Calculated properties

WMoPd4 (space group P4/mmm) was studied in DFT (PBEsol), where its unit-cell volume equals 88.19 Å³ and its number of atoms in the cell equals 6.